DFT results

TaAl (I4$_{1}$/amd) by optB86b-vdW → DOS within ~0.2 eV of E$_{F}$ 0.589 states/eV per atom, Fermi velocity averaged over the Fermi surface 4.849 10⁵ m/s
monolayer WSSe (Se side down) on Ti(0001) by r2SCAN+rVV10 → unrelaxed interfacial cleavage energy 1.526 J/m2, interface distance d 2.383 Å, work function Φ of the contact 4.651 eV, change in vacuum level upon adsorption of the 2D material 0.213 eV